Ba2GaAsP in No. 59, neutral As self-interstitial, 30-atom supercell, referenced to the pure elements / HSE06 (remark: doubtful: it includes the strain energy of another functional's geometry) / formation energy: 0.36 eV
Sr4Mg3Al in No. 123, neutral Mg antisite on the Sr site (8-fold site), 32-atom supercell, referenced to the pure elements / BEEF-vdW (remark: doubtful: it includes the strain energy of another functional's geometry) / formation energy: 0.46 eV